Mn3Co in Immm; r²SCAN; largest on-site spin moment (sphere-integrated) 3.48 μB
Ba4LaRu3O12 in C2/m; r²SCAN; largest on-site spin moment (sphere-integrated) 1.31 μB
TiCl3 in C2/c; r2SCAN+U+rVV10; largest on-site spin moment (sphere-integrated) 0.82 μB
Zr2Fe2Co2GaAl in P-4m2; r²SCAN; largest on-site spin moment (sphere-integrated) 2.22 μB; mean spin-splitting energy over the uppermost 1 eV of the occupied bands 0.090 eV; average spin splitting within 1 eV above the conduction band minimum 0.070 eV; highest degree of spin polarisation of an electric current 36 %; energy of the lowest competing magnetic order relative to the lowest altermagnetic order 48 meV per magnetic atom